{"compound": "C1 Fe4 Zn1", "space_group": "C2/c", "method": "r2SCAN", "ΔE_hull [meV atom⁻¹]": 120, "crystal binding energy relative to isolated atoms [eV atom⁻¹]": 4.51, "density of states at the Fermi level [per eV per atom]": 0.59, "unenhanced Sommerfeld coefficient γ [mJ/(mol K²)]": 8.40, "D_calc [g/cm3]": 7.58}
{"compound": "Fe2 Pd1 Zr3", "space_group": "P4/mmm", "method": "r2SCAN", "ΔE_hull [meV atom⁻¹]": 86, "crystal binding energy relative to isolated atoms [eV atom⁻¹]": 5.34, "density of states at the Fermi level [per eV per atom]": 0.59, "unenhanced Sommerfeld coefficient γ [mJ/(mol K²)]": 8.40, "D_calc [g/cm3]": 7.88}
{"compound": "Ti4C", "space_group": "C2/m", "method": "PET-MAD, harmonic, on a structure that the potential relaxed and DFT didn't", "MLIP ratio of the top to the bottom of the first phonon gap (1 if gapless)": 1.34, "zero-point energy from a machine-learned potential [meV atom⁻¹]": 53.0, "MLIP vibrational entropy S_vib at 298 K [J/(mol K)]": 120.0}
{"compound": "Ti3Mn", "space_group": "Immm", "method": "r2SCAN+DMFT at 600 K with a fixed double counting", "relative DMFT spectral weight of the magnetic ions at the poorer gap edge (taken as 0 for no gap or a gap set by a wide band) [%]": 0.00, "electronic heat capacity coefficient by DMFT [mJ/(mol K²)]": 6.52}
{"compound": "Au10 Ca1 Sn1", "space_group": "Pmmm", "method": "r2SCAN", "ΔE_hull [meV atom⁻¹]": 76, "crystal binding energy relative to isolated atoms [eV atom⁻¹]": 3.47, "density of states at the Fermi level [per eV per atom]": 0.38, "unenhanced Sommerfeld coefficient γ [mJ/(mol K²)]": 10.6, "D_calc [g/cm3]": 14.26, "formation energy per atom including spin-orbit coupling [eV atom⁻¹]": -0.176}
{"compound": "Ge1 Ir1 V2", "space_group": "P2_1/m", "method": "r2SCAN", "ΔE_hull [meV atom⁻¹]": 117, "crystal binding energy relative to isolated atoms [eV atom⁻¹]": 5.51, "density of states at the Fermi level [per eV per atom]": 0.58, "unenhanced Sommerfeld coefficient γ [mJ/(mol K²)]": 5.48, "D_calc [g/cm3]": 11.04, "formation energy per atom including spin-orbit coupling [eV atom⁻¹]": -0.416}
{"compound": "L21 TaCo2Al", "method": "PBEsol+DMFT", "γ [mJ/(mol K²)]": 19.984}
{"compound": "Ca1 Cu2 Sn1", "space_group": "P6_3/mmc", "method": "r2SCAN", "ΔE_hull [meV atom⁻¹]": 112, "crystal binding energy relative to isolated atoms [eV atom⁻¹]": 3.55, "density of states at the Fermi level [per eV per atom]": 0.35, "unenhanced Sommerfeld coefficient γ [mJ/(mol K²)]": 3.28, "D_calc [g/cm3]": 5.76, "formation energy per atom including spin-orbit coupling [eV atom⁻¹]": -0.264}
{"compound": "Au1 Cu1 Pd14", "space_group": "Amm2", "method": "r2SCAN", "ΔE_hull [meV atom⁻¹]": 20, "crystal binding energy relative to isolated atoms [eV atom⁻¹]": 4.05, "density of states at the Fermi level [per eV per atom]": 1.10, "unenhanced Sommerfeld coefficient γ [mJ/(mol K²)]": 41.6, "D_calc [g/cm3]": 12.15, "formation energy per atom including spin-orbit coupling [eV atom⁻¹]": -0.011}
{"compound": "La1 Pt5", "space_group": "P6/mmm", "method": "PBEsol with spin–orbit coupling", "ΔSC [meV]": 0.047, "London magnetic penetration depth [nm]": 58, "SC coherence length (ξ) [nm]": 1300, "phonon-enhanced Sommerfeld coefficient [mJ/(K² mol of formula units)]": 14, "spin-summed density of states at the Fermi energy [per eV per atom]": 0.70, "intraband plasma frequency Ωp [eV]": 4.1, "observed": "Sommerfeld coefficient 13.98 mJ/(mol K²) (CaCu5 type, polycrystal, low-temperature calorimetry)"}
{"compound": "Ga2 In1 Zr5", "space_group": "I4/mcm", "method": "r2SCAN", "ΔE_hull [meV atom⁻¹]": 26, "crystal binding energy relative to isolated atoms [eV atom⁻¹]": 5.06, "density of states at the Fermi level [per eV per atom]": 0.66, "unenhanced Sommerfeld coefficient γ [mJ/(mol K²)]": 12.40, "D_calc [g/cm3]": 6.92}
{"compound": "Cu2 Ni1 Zn1", "space_group": "Fm-3m", "method": "PBEsol+DMFT", "γ [mJ/(mol K²)]": 4.936}
{"compound": "Ba2 Cu1 Rh1", "space_group": "P6_3/mmc", "method": "r2SCAN+rVV10", "ΔE_hull [meV atom⁻¹]": 0.0, "crystal binding energy relative to isolated atoms [eV atom⁻¹]": 3.77, "density of states at the Fermi level [per eV per atom]": 0.31, "unenhanced Sommerfeld coefficient γ [mJ/(mol K²)]": 2.88, "D_calc [g/cm3]": 5.32}
{"compound": "Ga4 Ir1 Pt1 Y2", "space_group": "Amm2", "method": "r2SCAN", "ΔE_hull [meV atom⁻¹]": 14, "crystal binding energy relative to isolated atoms [eV atom⁻¹]": 4.98, "density of states at the Fermi level [per eV per atom]": 0.47, "unenhanced Sommerfeld coefficient γ [mJ/(mol K²)]": 8.88, "D_calc [g/cm3]": 9.57, "formation energy per atom including spin-orbit coupling [eV atom⁻¹]": -0.920}
{"compound": "Cu1 Ga2 La3", "space_group": "Pnma", "method": "r2SCAN", "ΔE_hull [meV atom⁻¹]": 27, "crystal binding energy relative to isolated atoms [eV atom⁻¹]": 4.06, "density of states at the Fermi level [per eV per atom]": 0.58, "unenhanced Sommerfeld coefficient γ [mJ/(mol K²)]": 8.16, "D_calc [g/cm3]": 6.33}
{"compound": "Ru1 Zn7", "space_group": "Fm-3m", "system": "[001] axis strained uniaxially by -2%", "method": "PBEsol+DMFT", "γ [mJ/(mol K²)]": 9.256}